When CaSnF4 (P4/nmm, #129) is calculated with r2SCAN, the unit cell volume (Z = 2) is 178.9 Å³.
We ran PBE on Nb2Se3 (P2_1/m, #11) and found that its unit cell volume (Z = 2) is 206.0 Å³ and its volume per atom is 20.60 Å³.